DFT results

We ran r2SCAN+rVV10 on the (100) Bi2GeS4 surface in Pnma, orthorhombic (outermost layer S, subsurface Ge, from the bulk band edges) and found that its E_vac − E_CBM is 4.55 eV.